Task: estimate the DFT (r2SCAN) result for Al3Li2O6Pt (space group R-3m, No. 166).
Answer: magnetic moment per atom 0.00 μB/atom

Task: estimate the r²SCAN+rVV10 result for F11Ga3N2O2 (space group C2/m, No. 12).
Answer: formation energy per atom -2.11 eV/atom